Computed values

According to r2SCAN+rVV10, CuMg2AlTe4 (I-42m) has a unit cell volume of 481.6 Å³, a number of formula units Z of 2 and a volume per atom of 30.10 Å³. According to HSE06 hybrid DFT, eulytine (Bi4Si3O12) has a volume of the unit cell (Z = 4) of 1111 Å³ and a volume per atom of 14.62 Å³. At the r2SCAN+rVV10 level, Fr4AuI3 (Cmmm) shows a cell volume (16 atoms) of 908.3 Å³ and a volume per atom of 56.77 Å³. At the DFT (PBEsol) level, tetragonal Mg3SnSe2Te2 (P4/mmm) shows a volume of the unit cell (8 atoms) of 199.1 Å³ and a volume per atom of 24.89 Å³. According to HSE06+D3(BJ), TaMoWReSe8 (Pmm2) has a unit cell volume of 225.7 Å³ and a number of atoms in the cell of 12. According to r2SCAN meta-GGA, ThOs2P2 (I4/mmm) has a cell volume V of 173.7 Å³ and a number of formula units Z of 2. According to r2SCAN meta-GGA, orthorhombic Zr6Rh5Zn (Immm) has a unit cell volume of 430.3 Å³ and a number of atoms in the cell of 24. According to r2SCAN meta-GGA, trigonal Pt2Cu (P-3m1) has a unit cell volume of 42.60 Å³ and a number of atoms in the cell of 3.